Computed values

Cu2MgAlS4 (I-42m); r2SCAN; reflectance (450 nm): 14 %; reflectance (550 nm): 10 %; reflectance (633 nm): 12 %; reflectance (650 nm): 13 %
hcp elemental barium (P63/mmc, no. 194); r2SCAN; density of states within about 0.2 eV of the Fermi level: 1.579 states/eV per atom; mean Fermi velocity: 2.687 10⁵ m/s